DFT results

Formula  Symmetry  System  Theory  Remark  Result
cubic Ru$_{6}$CoCu  Pm$\bar{3}$  -  PBEsol+DMFT  -  electronic heat capacity coefficient γ 50.944 mJ/(mol K²)
L12 VPd$_{3}$  -  -  PBEsol+DMFT  -  electronic heat capacity coefficient γ 72.76 mJ/(mol K²)
tetragonal La$_{4}$Ni$_{3}$RuSi$_{4}$  P$\bar{4}$m2  -  r²SCAN  -  energy above hull 40 meV/atom; cohesive energy 5.30 eV/atom; states at Fermi level 0.60 per eV per atom; unenhanced Sommerfeld coefficient 16.9 mJ/(mol K²); density 6.37 g/cm³
hexagonal LaPd$_{3}$Zn$_{2}$  P6/mmm  -  r²SCAN  -  energy above hull 0.0 meV/atom; cohesive energy 3.93 eV/atom; states at Fermi level 0.42 per eV per atom; unenhanced Sommerfeld coefficient 5.94 mJ/(mol K²); density 9.07 g/cm³
hexagonal Pd$_{2}$CuZn$_{3}$Ga$_{3}$  P$\bar{6}$2m  -  r²SCAN  -  energy above hull 91 meV/atom; cohesive energy 3.04 eV/atom; states at Fermi level 0.23 per eV per atom; unenhanced Sommerfeld coefficient 4.77 mJ/(mol K²); density 8.72 g/cm³
hexagonal Tb$_{5}$Zr$_{3}$Ni$_{16}$As$_{12}$  P$\bar{6}$2m  -  r²SCAN  -  energy above hull 0.0 meV/atom; states at Fermi level 0.50 per eV per atom; unenhanced Sommerfeld coefficient 42.1 mJ/(mol K²); density 8.85 g/cm³
trigonal Co$_{2}$AuCuSn$_{4}$  P$\bar{3}$m1  -  PBEsol+DMFT  -  electronic heat capacity coefficient γ 15.296 mJ/(mol K²)
amorphous phosphorus-selenium-sulfur (13 at.% P, 24 at.% Se and 63 at.% S)  -  -  r2SCAN+rVV10  a learned potential made the glass  vibrational entropy at 300 K 4.08 k_B per atom; zero-point energy 41.8 meV/atom
hexagonal HfCo$_{3}$Si$_{2}$  P6/mmm  -  r²SCAN  -  energy above hull 42 meV/atom; cohesive energy 5.54 eV/atom; states at Fermi level 0.42 per eV per atom; unenhanced Sommerfeld coefficient 5.94 mJ/(mol K²); density 9.18 g/cm³; formation energy with spin-orbit coupling -0.564 eV/atom
tetragonal Pd$_{3}$InAl$_{2}$  P4/mmm  -  r²SCAN  -  energy above hull 17 meV/atom; cohesive energy 4.44 eV/atom; states at Fermi level 0.25 per eV per atom; unenhanced Sommerfeld coefficient 3.60 mJ/(mol K²); density 8.83 g/cm³
Ag3BO3  R-3c  -  r²SCAN  -  isochoric heat capacity (50 K) 56.7 J/(mol K); isochoric heat capacity (100 K) 86.1 J/(mol K); isochoric heat capacity (200 K) 114.8 J/(mol K); isochoric heat capacity (298 K) 131.6 J/(mol K); isochoric heat capacity (600 K) 156.8 J/(mol K); isochoric heat capacity (1000 K) 167.3 J/(mol K)
orthorhombic MnRhCu$_{14}$  Amm2  -  r²SCAN  -  energy above hull 40 meV/atom; cohesive energy 3.96 eV/atom; states at Fermi level 0.33 per eV per atom; unenhanced Sommerfeld coefficient 12.5 mJ/(mol K²); density 9.18 g/cm³
NaTbGeO4  Pnma  -  r²SCAN  -  isochoric heat capacity (50 K) 23.8 J/(mol K); isochoric heat capacity (100 K) 63.0 J/(mol K); isochoric heat capacity (200 K) 111.3 J/(mol K); isochoric heat capacity (298 K) 135.8 J/(mol K); isochoric heat capacity (600 K) 161.7 J/(mol K); isochoric heat capacity (1000 K) 170.1 J/(mol K)
Na9Sn4  P63/mmc  -  r²SCAN  -  energy above hull 0.0 meV/atom; cohesive energy 2.00 eV/atom; states at Fermi level 0.30 per eV per atom; unenhanced Sommerfeld coefficient 9.1 mJ/(mol K²); density 3.12 g/cm³; formation energy with spin-orbit coupling -0.249 eV/atom
tetragonal WRu$_{4}$Al$_{3}$ (100)  I4/mmm  8.5 Å slab  PBEsol+DMFT  -  electronic heat capacity coefficient γ 13.936 mJ/(mol K²)
tetragonal BaCaPt  P4/nmm  -  r²SCAN  -  energy above hull 51 meV/atom; cohesive energy 3.99 eV/atom; states at Fermi level 0.41 per eV per atom; unenhanced Sommerfeld coefficient 2.91 mJ/(mol K²); density 6.58 g/cm³; formation energy with spin-orbit coupling -0.686 eV/atom
stoichiometric CoSn$_{3}$  -  -  r²SCAN  -  volume change on forming from the elements -11.57 %; heat of formation -1.16 kJ/mol; energy above competing phases 1.16 kJ/mol; Young's modulus 123.700 GPa; bulk modulus 77.6 GPa; shear modulus 50.1 GPa
tetragonal Pd$_{8}$Zn$_{2}$Se  P4/mmm  -  r²SCAN  -  energy above hull 24 meV/atom; cohesive energy 3.80 eV/atom; states at Fermi level 0.61 per eV per atom; unenhanced Sommerfeld coefficient 15.8 mJ/(mol K²); density 10.5 g/cm³
amorphous Si-Al-Zn-La-O (cation ratio Si:Al:Zn:La = 47:25:16:12)  -  -  r2SCAN+rVV10  a learned potential made the glass  vibrational entropy at 300 K 2.01 k_B per atom; zero-point energy 89.7 meV/atom
Hf4CuC2S  P-6m2  -  r²SCAN  -  energy above hull 99 meV/atom; cohesive energy 6.91 eV/atom; states at Fermi level 0.55 per eV per atom; unenhanced Sommerfeld coefficient 10.32 mJ/(mol K²); density 11.42 g/cm³; formation energy with spin-orbit coupling -0.976 eV/atom
A15 V$_{3}$Pd  Pm$\bar{3}$n  -  PBEsol+DMFT  -  electronic heat capacity coefficient γ 27.380 mJ/(mol K²)
chalcopyrite CuBSe$_{2}$  I$\bar{4}$2d  -  PET-OMAD-S (machine-learned potential)  -  mean linear thermal expansion coefficient at 300 K 7.683 10⁻⁶/K; mean Grüneisen parameter at 300 K 1.036; heat capacity at constant pressure at 300 K 85.56 J/(mol K); entropy at 298.15 K 108.32 J/(mol K)
monoclinic Sc$_{2}$(SeO$_{3}$)(SeO$_{4}$)(TeO$_{3}$)  P2$_{1}$/c  -  r²SCAN  -  vibrational entropy (50 K) 28 J/(mol K); vibrational entropy (100 K) 90 J/(mol K); vibrational entropy (200 K) 212 J/(mol K); vibrational entropy (298 K) 312 J/(mol K); vibrational entropy (600 K) 531 J/(mol K); vibrational entropy (1000 K) 711 J/(mol K)
rhombohedral Ba$_{4}$LaMn$_{3}$O$_{12}$  R$\bar{3}$m  -  r2SCAN+U  -  energy above hull 45 meV/atom; states at Fermi level 0.50 per eV per atom; unenhanced Sommerfeld coefficient 23.6 mJ/(mol K²); density 5.95 g/cm³